DFT results

Within HSE06 + SOC, rhombohedral ordered Hg0.5Cd0.5Te0.5Se0.5 [R3m] is found to have an intrinsic electrical conductivity divided by the relaxation time at 300 K of 0.072 ×10¹⁸ per Ω m s, an intrinsic electrical conductivity divided by the relaxation time at 600 K of 0.50 ×10¹⁸ per Ω m s and an intrinsic electrical conductivity divided by the relaxation time at 900 K of 1.2 ×10¹⁸ per Ω m s.
Within HSE06 + SOC, ZrGeTeSe3 [Cmc21] is found to have an intrinsic electrical conductivity in the a direction divided by the relaxation time at 600 K of 0.0012 ×10¹⁸ per Ω m s, an intrinsic electrical conductivity in the a direction divided by the relaxation time at 900 K of 0.038 ×10¹⁸ per Ω m s, a conductivity-to-relaxation-time ratio (undoped, b direction, 600 K) of 0.00081 ×10¹⁸ per Ω m s, a conductivity-to-relaxation-time ratio (undoped, b direction, 900 K) of 0.022 ×10¹⁸ per Ω m s, a conductivity-to-relaxation-time ratio (undoped, c direction, 600 K) of 0.0014 ×10¹⁸ per Ω m s and a conductivity-to-relaxation-time ratio (undoped, c direction, 900 K) of 0.038 ×10¹⁸ per Ω m s.
orthorhombic Al2Ca3Si2 [Immm] was studied in r2SCAN + SOC (remark: The undoped crystal's own electrons and holes change the coefficient by 10 μV/K or more up to 10²¹ per cm³ at 300 K, up to 10²¹ at 600 K and up to 10²¹ at 900 K, and the second set's often at heavier doping and lower temperature too. Those values, of which some even have their sign reversed, hang on the overlap, and on giving electrons and holes the same relaxation time. r2SCAN can close a real gap. HSE06 gives these bands no gap), where its intrinsic electrical conductivity divided by the relaxation time at 300 K equals 140 ×10¹⁸ per Ω m s, its intrinsic electrical conductivity divided by the relaxation time at 600 K equals 140 ×10¹⁸ per Ω m s and its intrinsic electrical conductivity divided by the relaxation time at 900 K equals 140 ×10¹⁸ per Ω m s.
Within r2SCAN + SOC, monoclinic scandium(III) sulfide [C2/c] is found to have an intrinsic electrical conductivity divided by the relaxation time at 900 K of 0.0020 ×10¹⁸ per Ω m s.
Within HSE06 + SOC, monoclinic Bi4GeS7 [Cm] is found to have a σ/τ (undoped, best-conducting axis, 300 K) of 7.7e-05 ×10¹⁸ per Ω m s, a σ/τ (undoped, best-conducting axis, 600 K) of 0.049 ×10¹⁸ per Ω m s, a σ/τ (undoped, best-conducting axis, 900 K) of 0.52 ×10¹⁸ per Ω m s, a second-largest principal value of intrinsic σ/τ at 300 K of 5.4e-05 ×10¹⁸ per Ω m s, a second-largest principal value of intrinsic σ/τ at 600 K of 0.033 ×10¹⁸ per Ω m s and a second-largest principal value of intrinsic σ/τ at 900 K of 0.33 ×10¹⁸ per Ω m s.
Within r2SCAN + SOC, rhombohedral boron carbide [R-3m] is found to have an intrinsic electrical conductivity divided by the relaxation time at 900 K of 0.00050 ×10¹⁸ per Ω m s.
Within HSE06 + SOC, monoclinic As2Se2Te [C2/m] is found to have a σ/τ (undoped, best-conducting axis, 600 K) of 0.0023 ×10¹⁸ per Ω m s, a σ/τ (undoped, best-conducting axis, 900 K) of 0.083 ×10¹⁸ per Ω m s, a second-largest principal value of intrinsic σ/τ at 600 K of 0.0013 ×10¹⁸ per Ω m s, a second-largest principal value of intrinsic σ/τ at 900 K of 0.042 ×10¹⁸ per Ω m s, an undoped electrical conductivity over relaxation time along the third principal axis at 600 K of 0.00028 ×10¹⁸ per Ω m s and an undoped electrical conductivity over relaxation time along the third principal axis at 900 K of 0.012 ×10¹⁸ per Ω m s.
delta-Sb2Te was studied in r2SCAN + SOC (remark: The undoped crystal's own electrons and holes change the coefficient by 10 μV/K or more up to 10¹⁹ per cm³ at 300 K, up to 10²⁰ at 600 K and up to 10²⁰ at 900 K, and the second set's often at heavier doping and lower temperature too. Those values, of which some even have their sign reversed, hang on the gap, and on giving electrons and holes the same relaxation time. r2SCAN usually makes a gap too narrow), where its intrinsic electrical conductivity in the a direction divided by the relaxation time at 300 K equals 3.9 ×10¹⁸ per Ω m s, its intrinsic electrical conductivity in the a direction divided by the relaxation time at 600 K equals 14 ×10¹⁸ per Ω m s, its intrinsic electrical conductivity in the a direction divided by the relaxation time at 900 K equals 26 ×10¹⁸ per Ω m s, its conductivity-to-relaxation-time ratio (undoped, c direction, 300 K) equals 2.6 ×10¹⁸ per Ω m s, its conductivity-to-relaxation-time ratio (undoped, c direction, 600 K) equals 8.1 ×10¹⁸ per Ω m s and its conductivity-to-relaxation-time ratio (undoped, c direction, 900 K) equals 15 ×10¹⁸ per Ω m s.
Cu2MgTiSe4 [I-42m] was studied in HSE06 + SOC, where its intrinsic electrical conductivity in the a direction divided by the relaxation time at 900 K equals 0.00029 ×10¹⁸ per Ω m s and its conductivity-to-relaxation-time ratio (undoped, c direction, 900 K) equals 0.00026 ×10¹⁸ per Ω m s.
TeSe2 [R-3m] was studied in r2SCAN + SOC (remark: The undoped crystal's own electrons and holes change the coefficient by 10 μV/K or more up to 10¹⁹ per cm³ at 300 K, up to 10²⁰ at 600 K and up to 10²⁰ at 900 K, and the second set's often at heavier doping and lower temperature too. Those values, of which some even have their sign reversed, hang on the gap, and on giving electrons and holes the same relaxation time. r2SCAN usually makes a gap too narrow. HSE06 gives these bands a gap of 0.21 eV), where its intrinsic electrical conductivity divided by the relaxation time at 300 K equals 0.21 ×10¹⁸ per Ω m s, its intrinsic electrical conductivity divided by the relaxation time at 600 K equals 1.3 ×10¹⁸ per Ω m s and its intrinsic electrical conductivity divided by the relaxation time at 900 K equals 3.1 ×10¹⁸ per Ω m s.
half-Heusler FeTeZr was studied in HSE06 + SOC, where its intrinsic electrical conductivity divided by the relaxation time at 900 K equals 0.00057 ×10¹⁸ per Ω m s.
Within r2SCAN + SOC, orthorhombic silver nitrite [Imm2] (remark: The undoped crystal's own electrons and holes change the coefficient by 10 μV/K or more up to 10¹⁸ per cm³ at 900 K, and the second set's often at heavier doping and lower temperature too. Those values hang on the gap, and on giving electrons and holes the same relaxation time. r2SCAN usually makes a gap too narrow. HSE06 gives these bands a gap of 2.65 eV) is found to have an intrinsic electrical conductivity divided by the relaxation time at 900 K of 0.0041 ×10¹⁸ per Ω m s.